Within r2SCAN+U, Y$_3$FeO$_6$ (Cmc2$_1$, #36) is found to have a root-mean-square displacement of Y along one axis at 298 K of 0.065 Å, a root-mean-square displacement of Fe along one axis at 298 K of 0.069 Å and a root-mean-square displacement of O along one axis at 298 K of 0.078 Å.